First-principles data

BiSr8Sb3O2 (space group #38) was studied in PBEsol+D3(BJ) (remark: doubtful: it includes the strain energy of another functional's geometry), where its formation energy referenced to the I4/mmm phases of Sr4Bi2O and Sr4Sb2O equals 1.440 meV/atom.